Simulation summary

Formula  Symmetry  Case  Functional  Remark  Result
orthorhombic Y3Ge4  Cmcm  neutral germanium monovacancy, site 4a at 0 0 0, Ge-rich  r2SCAN meta-GGA  -  unrelaxed formation energy E_f 1.20 eV
MgGeAs2(100)/MgSiAs2(100) heterojunction, fit 3  -  -  HSE06 hybrid DFT  not checked against measurements  band offset VBM(MgGeAs2) − VBM(MgSiAs2) 0.20 eV; band offset CBM(MgGeAs2) − CBM(MgSiAs2) -0.03 eV
Pt on CdSe(0001)  -  -  r2SCAN meta-GGA  -  specific interface energy γi 0.80 J m⁻²
SrTiO3  -  O migration by the vacancy mechanism, tetragonal, charge +2  RPA+ on HSE06's orbitals  not checked against measurements  E_mig for a single NN jump of 2.77 Å 0.56 eV
tetragonal K2RhBr2Cl4  I4/mmm  -  r2SCAN+rVV10  -  n(Cl 3p) per atom summed over filled states 5.5; chlorine 3p band centre (filled states only, Fermi level at zero) -2.09 eV
monoclinic Y2MoCrC3  Cm  -  r2SCAN meta-GGA  -  average chromium spin moment with its induced spin polarisation included 0.90 μ_B
trigonal BeCdHgS3  P3m1  -  r2SCAN meta-GGA  -  computed energy gap 1.2 eV
monoclinic C8H14CuN4O8  P21/c  -  r2SCAN+rVV10  -  energy separation between the spin-up and spin-down valence band maxima 0.30 eV; spin splitting between the conduction band edges 1.54 eV
orthorhombic CaMn2O4  Pbcm  at 600 K  r2SCAN+U  -  50% thermal conductivity accumulation frequency at 100 nm grain size 112 cm^-1; 90% thermal conductivity accumulation frequency at 100 nm grain size 515 cm^-1
Ba2ZnBi2(011)/K2S(110) heterojunction  -  -  r2SCAN+rVV10 with HSE06 band edges  -  band offset VBM(Ba2ZnBi2) − VBM(K2S) 2.85 eV; band offset CBM(Ba2ZnBi2) − CBM(K2S) -0.47 eV
Cs12BiHg12Sb11Se36  Cm  (001) surface  r2SCAN meta-GGA  -  surface energy σ 0.2 J m⁻²
Dy2Ni3B6  Cmmm  -  r2SCAN meta-GGA  -  C11 365 GPa; C12 118 GPa; C13 114 GPa; C22 423 GPa; C23 92.7 GPa; C33 359 GPa